## cubic GeTe (Fm-3m)
r2SCAN results
unit cell volume (Z = 4): 211.7 Å³

## PdFe₂ (Fmmm)
AM05 results
unit-cell volume (Z = 4): 150.9 Å³
volume per atom: 12.58 Å³

## Heusler Ru₂TaAl (Fm-3m)
r2SCAN results
volume of the conventional unit cell: 232.2 Å³
number of atoms in the cell: 16

## Sc4CoPd2Zn (R-3m)
r2SCAN results
cell volume (hexagonal axes, 24 atoms): 415.7 Å³
volume per atom: 17.32 Å³

## YMg₈Ni₄ (I4/mmm)
r2SCAN results
volume of the conventional unit cell (Z = 2): 451.6 Å³
volume per atom: 17.37 Å³

## Ca8AsP5 (I-4)
r2SCAN results
unit cell volume: 669.5 Å³
number of formula units Z: 2
volume per atom: 23.91 Å³

## Nb₂Pt₃ (I4/mmm)
PBEsol results
unit cell volume: 156.3 Å³
number of formula units Z: 2
volume per atom: 15.63 Å³

## La₂NiPdMn₂Ge₄ (C222)
HISS results
remark: doubtful
unit-cell volume (Z = 2): 383.7 Å³